DFT results

- HgPb₃Te₄ (P4/mmm): r2SCAN meta-GGA cell volume 266.9 Å³, number of formula units Z 1
- Ir₂OsW (P2/m): DFT (PBEsol) cell volume (Z = 2) 114.7 Å³
- SrRh5P2 (Immm): PET-OMat-S (machine-learned potential) cell volume 257.2 Å³, number of atoms in the cell 16, volume per atom 16.08 Å³
- Fe₂CaOS₂ (Pmmn): SevenNet-0 (machine-learned potential) cell volume (Z = 2) 230.8 Å³, volume per atom 19.23 Å³
- Ba8As2P3 (Cmmm): r²SCAN+rVV10 cell volume 958.4 Å³, number of formula units Z 2
- SrTl3 (Fm-3m): DFT (PBEsol) cell volume 470.4 Å³, number of atoms in the cell 16, volume per atom 29.40 Å³
- LiAlO2 (P41212): SevenNet-l3i5+D3(BJ) (machine-learned potential) cell volume 167.7 Å³, number of atoms in the cell 16
- Zn₂Mg₂SiN₄ (Pbca): r²SCAN+rVV10 cell volume (Z = 8) 810.0 Å³, volume per atom 11.25 Å³